Formula & Space group & Case & Theory & Remark & Result & observed \\
\hline
tetragonal NaGa₂I₃ & #139 & - & r2SCAN+rVV10 & - & CBM effective mass 0.35 m0 & - \\
tetragonal Ta₂Ni₉Al & #123 & - & r2SCAN & - & unscreened free-carrier plasma energy ħω_p 2.17 eV; minimum unscreened plasma energy over polarizations 1.57 eV; lowest-energy plasmon 17.95 eV; solar absorptance of an opaque sample 39 %; T_vis of a 10 nm film 13 %; spectral width of the hyperbolic regime 0.00 eV & - \\
Ba3PtAl10O20 & C2/m & - & HSE06 & - & high-frequency dielectric constant 3.10; refractive index 1.76; Δn 0.046; optical reflectivity at photon energies below Eg 0.076; high-frequency polarizability α∞ 41.7 Å³ per formula unit & - \\
anatase-type ZrO2 & I41/amd & +2.4% biaxial strain in the (110) plane, other dimensions held & MS-B86bl & - & ΔE vs. the undeformed cell 17.46 meV atom⁻¹; mean in-plane stress σ∥ (positive = tensile) 8.073 GPa & - \\
tetragonal Nb₈Al & #139 & lattice fixed to that of Nb₈In & PBEsol & - & compression modulus 153 GPa & - \\
AlCrO3 & R-3 & - & r2SCAN+U and HSE06 & - & high-frequency dielectric constant 4.05; ionic dielectric constant 6.09; refractive index 2.01; Δn 0.033; optical reflectivity at photon energies below Eg 0.113; high-frequency polarizability α∞ 5.49 Å³ per formula unit & - \\
Hg3ZnSe2Te2 & R3m & - & BEEF-vdW & - & volume per atom 33.1 Å^3/atom & - \\
tetragonal TiNb₅Ru₁₀B₄ & #83 & - & r2SCAN & - & shortest Ru–B distance 2.16 Å; shortest Ti–Ru distance 2.60 Å; shortest Nb–Ru distance 2.62 Å; shortest Nb–B distance 2.66 Å & - \\
monoclinic La₄TaAs₂Te & #10 & - & PET-MAD-S 1.6 (machine-learned potential) & without LO-TO splitting & highest Γ-point phonon frequency 160 cm⁻¹ & - \\
P6₃/mmc chromium aluminum carbide (0001) covered by Pm3̄m AuZn (111) & - & - & r2SCAN+rVV10 & - & separation work 3.84 J m-2; shortest film–substrate distance 2.61 Å; work function of AuZn minus that of Cr₂AlC -0.244 eV & - \\
I4̄2d copper indium diselenide (101) covered by Cmce phosphorus (010) & - & - & r2SCAN+rVV10 & - & separation work 0.36 J m-2; shortest film–substrate distance 2.21 Å; interface dipole barrier -0.48 eV & - \\
trigonal Rb₃HgGe₂Br₉ & #164 & - & r2SCAN+rVV10 shifted to the HSE06 gap & - & n⊥c (λ = 589 nm) 1.66; refractive index nc at 589 nm 1.48 & - \\
hexagonal Au₅Ag & #189 & +1.5% [0001]/[112̄0] shear strain & PBEsol & - & D(E) averaged from about 0.2 eV below to about 0.2 eV above EF 0.293 states/eV per atom; ΔE vs. the undeformed cell 0.309 meV atom⁻¹; tangential stress 0.395 GPa & - \\
Pnnm osmium diantimonide (010) covered by Fm3̄m gold (111) & - & - & r2SCAN+rVV10 & - & shortest film–substrate distance 2.59 Å; interface dipole barrier 0.576 eV & - \\
tetragonal ScFe₂Pt₉ & #123 & - & r2SCAN & - & density of states at the Fermi level 0.66 per eV per atom & - \\
Ga4P3As & Pm & Si substituting for Ga (site 1 of 4), 1 in 16 & AM05 & doubtful: it includes the strain energy of another functional's geometry & substitutional energy 0.84 eV & - \\
orthorhombic Rb₂Pd₃S₄ & #70 & - & r2SCAN & - & electron effective mass along [010] 0.91 m0; electron effective mass along c 1.3 m0; electron mass parallel to the a-axis 1.7 m0 & - \\
orthorhombic GdCuSnTe₃ & #63 & - & r2SCAN+rVV10 & - & shortest Cu–Te distance 2.63 Å; shortest Gd–Te distance 3.06 Å; shortest Sn–Te distance 3.19 Å & - \\
monoclinic Ca₈PtIn₂ & #12 & - & r2SCAN & - & elastic modulus c44 19.4 GPa; elastic modulus c55 12.5 GPa; elastic modulus c66 21.1 GPa; elastic modulus c15 -4.7 GPa; elastic modulus c25 3.1 GPa; elastic modulus c35 -3.1 GPa & - \\
orthorhombic Ba₆Mg₅In & #71 & - & r2SCAN & - & elastic modulus c11 38.6 GPa; elastic modulus c12 13.6 GPa; elastic modulus c13 1.5 GPa; elastic modulus c22 26.2 GPa; elastic modulus c23 13.6 GPa; elastic modulus c33 38.2 GPa & - \\
orthorhombic IF₅ & #36 & pressurized to 3 GPa & HSE06+D3 & - & lattice parameter along the a axis 6.271 Å; unit-cell parameter b 6.692 Å; cell parameter along the c axis 8.218 Å; ρ 4.273 g/cc; mean distance to the closest neighbouring atom 1.861 Å; shortest I–neighbor distance in the first coordination shell 1.813 Å & IF5 (C2/c) at ambient pressure: density = 3.678 g/cm³ (273.15 K) \\
CaMnAl4SiO3(PO4)3(OH)5 & C2/m & - & r2SCAN+U & - & elastic modulus c11 202 GPa; elastic modulus c12 57.2 GPa; elastic modulus c13 78.6 GPa; elastic modulus c22 204 GPa; elastic modulus c23 59.9 GPa; elastic modulus c33 200 GPa & - \\
AgGaSiS4 & I-4 & Ni on Ga's site & r2SCAN with HSE06 band edges & further charges may be stable & emission linewidth at 300 K for electron capture by the 0 charge state 0.32 eV & - \\
Cs2RbF3 & Immm & - & r2SCAN shifted to the HSE06 gap & - & refractive index extrapolated to infinite wavelength 1.50; high-frequency dielectric constant 2.24; index of refraction at 589 nm 1.51; static electronic birefringence 0.001; birefringence value (Δn) at λ = 589 nm 0.001; Abbe number 79 & - \\
tetragonal CuAu₃Li₁₆ & #87 & - & PBEsol & - & calculated bandgap energy 0.00 eV & - \\
Pnma lanthanum indate (100) covered by F4̄3m silver iodide (110) & - & - & r2SCAN+rVV10 & - & separation work 0.53 J m-2; shortest film–substrate distance 2.09 Å; interface dipole barrier 0.82 eV & - \\
hexagonal Mn₄ZnSiC₂ & #187 & - & r2SCAN & - & lightness in the CIE L*a*b* color space 79; CIELAB a* (+ red, − green) -3; yellowness (b*) 6; CIELAB chroma 6 & - \\
rhombohedral Ir₄ZnGa₃ & #166 & - & HSE06 & - & D(E) averaged from about 0.2 eV below to about 0.2 eV above EF 0.117 states/eV per atom & - \\
tetragonal Ag₂ZnGeSe₄ & #82 & Al_Ge & r2SCAN with HSE06 band edges & - & E(0/-1) - E_VBM 0.04 eV; E_CBM - E(0/-1) 1.21 eV & - \\
rhombohedral Y₂NiTe & #160 & - & r2SCAN+rVV10 & - & Te 5p orbital occupancy per atom 4.6; Te 5p-band center vs. EF (occupied states) -3.53 eV & - \\
monoclinic La₂AgSn & #11 & - & r2SCAN & - & volume per atom 30.9 Å^3/atom & - \\
orthorhombic Ti₅Al₁₁ & #25 & - & PET-MAD-S 1.6 (machine-learned potential) & - & ΔHf -0.19 eV per atom & - \\